[GGA-PBEsol] orthorhombic NbCu₃S₂Te₂ (Cmm2, No. 35): cell volume V (Z = 2) = 346.5 Å³
[r2SCAN+rVV10] orthorhombic TcI₂F₂ (Immm, No. 71): unit cell volume (Z = 4) = 462.6 Å³, volume per atom = 23.13 Å³
[r2SCAN+rVV10] C12H10Cl3NO3S (P21/m): cell volume = 683.4 Å³, number of formula units Z = 2, volume per atom = 11.39 Å³
[GGA-PBEsol] A-site-ordered perovskite Cu₃V₄YO₁₂ (remark: doubtful): cell volume = 379.6 Å³, number of atoms in the cell = 40
[GGA-PBEsol] orthorhombic WNbTa₂O₈ (Imm2, No. 44): conventional cell volume = 276.3 Å³, number of formula units Z = 2
[MACE-MPA-0 (machine-learned potential)] tetragonal In₃Ag₁₂Fe (P4/mmm, No. 123): unit cell volume = 294.4 Å³, number of formula units Z = 1
[GGA-PBEsol] orthorhombic K₂BrClF₂ (Fmm2, No. 42): cell volume V (Z = 4) = 541.4 Å³
[GGA-PBE] HfZr (C2/m): unit cell volume = 183.4 Å³, number of formula units Z = 4, volume per atom = 22.92 Å³